When LiMnF4 (P21/c) is calculated with DFT-HSE06, the conventional cell volume is 133.5 Å³ and the number of atoms in the cell is 12. When monoclinic MgMnSeTe (No. 6) is calculated with DFT-PBEsol, the unit cell volume (4 atoms) is 87.79 Å³. When orthorhombic Fe3Ni (No. 65) is calculated with DFT-r2SCAN, the volume of the unit cell (Z = 2) is 91.92 Å³. We ran PET-OMAD-S (machine-learned potential) on tetragonal Nb5Ge3 and found that its unit-cell volume (32 atoms) is 526.9 Å³. We ran DFT-r2SCAN on Zn16TcSi15O48 (P1) and found that its unit-cell volume is 887.2 Å³, its number of formula units Z is 1 and its volume per atom is 11.09 Å³. When cubic ZnIn2Se4 (zinc indium selenide) (No. 227) is calculated with SevenNet-l3i5 (machine-learned potential), the unit-cell volume (56 atoms) is 1447 Å³. When 1T-silicon ditelluride (No. 164) is calculated with vdW-DF3-opt2, the unit-cell volume is 82.11 Å³ and the number of atoms in the cell is 3. When Sr2TeBr2 (R-3m) is calculated with MACE-MPA-0+D3(BJ) (machine-learned potential), the volume of the conventional unit cell (hexagonal axes, 15 atoms) is 545.5 Å³. When In4GaPAs4 (Imm2) is calculated with DFT-r2SCAN, the unit cell volume is 534.6 Å³, the number of atoms in the cell is 20 and the volume per atom is 26.73 Å³. We ran PET-MAD-S 1.6 (machine-learned potential) on Ba2LaZrO6 (C2/m) and found that its conventional cell volume (Z = 2) is 335.8 Å³. We ran DFT-PBEsol on TaRh2Al (P4/mmm) and found that its volume of the unit cell is 57.00 Å³, its number of formula units Z is 1 and its volume per atom is 14.25 Å³. When rhombohedral CrTi5MoN7 (No. 160) is calculated with DFT-r2SCAN, the volume of the conventional unit cell (hexagonal axes, 42 atoms) is 398.2 Å³. When monoclinic Ta2Nb9 (No. 12) is calculated with DFT-PBEsol, the volume of the unit cell is 384.9 Å³, the number of formula units Z is 2 and the volume per atom is 17.50 Å³. We ran DFT (LDA) on tetragonal PbTiO3 (PTO) (No. 140) and found that its cell volume V is 235.2 Å³ and its number of formula units Z is 4. When orthorhombic Ba2HfZrF12 (No. 21) is calculated with DFT-PBEsol, the unit cell volume (32 atoms) is 473.0 Å³ and the volume per atom is 14.78 Å³. We ran DFT-r2SCAN on monoclinic Sr2Mn3FeAs4 (No. 8) and found that its cell volume V is 453.4 Å³ and its number of atoms in the cell is 20. We ran Stillinger-Weber (force field) on monoclinic Zn4SSe3 (No. 6) and found that its volume of the unit cell is 176.6 Å³ and its number of atoms in the cell is 8. We ran PET-OMat-S (machine-learned potential) on W4MoCAs4 (P3m1) and found that its unit cell volume is 151.0 Å³ and its number of formula units Z is 1. When orthorhombic CaCuO2 (No. 65) is calculated with DFT-r2SCAN, the unit cell volume is 186.9 Å³, the number of atoms in the cell is 16 and the volume per atom is 11.68 Å³. We ran PET-MAD-S 1.6+D3(BJ) (machine-learned potential) on hexagonal CsCaP (No. 189) and found that its unit cell volume (9 atoms) is 288.8 Å³. When RuPtGa2 (Fm-3m) is calculated with TM, the unit cell volume is 222.0 Å³, the number of formula units Z is 4 and the volume per atom is 13.87 Å³. We ran r2SCAN+U+rVV10 on monoclinic Pb2Mn3O8 (No. 12) and found that its unit cell volume is 337.7 Å³ and its number of atoms in the cell is 26. When HOF (P212121) is calculated with r2SCAN+rVV10, the unit cell volume is 107.3 Å³, the number of atoms in the cell is 12 and the volume per atom is 8.940 Å³. When tetragonal Sr2CrTaO6 (No. 87) is calculated with SevenNet-l3i5 (machine-learned potential) (remark: not the ground state), the unit cell volume (Z = 2) is 254.3 Å³ and the volume per atom is 12.72 Å³. When NaLaZr7O16 (R3) is calculated with DFT-r2SCAN, the cell volume (hexagonal axes) is 945.8 Å³ and the number of formula units Z is 3. When orthorhombic SnSeS (No. 74) is calculated with DFT-PBEsol, the cell volume (Z = 8) is 594.6 Å³ and the volume per atom is 24.78 Å³. When Ga3PAs2 (Imm2) is calculated with GFN1-xTB (tight binding), the unit cell volume is 281.3 Å³ and the number of atoms in the cell is 12. When HfSiC2 (P3m1) is calculated with PET-OMAD-S (machine-learned potential), the unit cell volume (Z = 2) is 104.1 Å³. We ran DFT-PBEsol on cubic Rb2LiYCl6 (No. 225) and found that its unit cell volume (40 atoms) is 1073 Å³. When pyrochlore aluminium fluoride is calculated with DFT-PBE, the conventional cell volume is 928.0 Å³ and the number of formula units Z is 16. We ran DFT-PBEsol on MgSiN2 (R-3m) and found that its unit cell volume (hexagonal axes, Z = 3) is 101.2 Å³ and its volume per atom is 8.431 Å³. When cubic IrInP (No. 216) is calculated with DFT-PBE, the cell volume is 227.5 Å³, the number of atoms in the cell is 12 and the volume per atom is 18.96 Å³.